1. CdThMo3O12 in P63/m: r²SCAN main component Vzz of the EFG tensor at Cd -5.91 ×10²¹ V/m², asymmetry parameter of the electric field gradient at Cd 0.00, main component Vzz of the EFG tensor at Th -7.04 ×10²¹ V/m², asymmetry parameter of the electric field gradient at Th 0.00, Th NQCC (absolute value) 529 MHz, Th NQR frequency ν_NQR (highest line) 159 MHz
2. CsCuZrTe2S in Cmcm: r²SCAN+rVV10 main component Vzz of the EFG tensor at Cs 8.96 ×10²¹ V/m², asymmetry parameter of the electric field gradient at Cs 0.12, Cs NQCC (absolute value) 0.743 MHz, Cs NQR frequency ν_NQR (highest line) 0.159 MHz, main component Vzz of the EFG tensor at Cu 3.16 ×10²¹ V/m², asymmetry parameter of the electric field gradient at Cu 0.81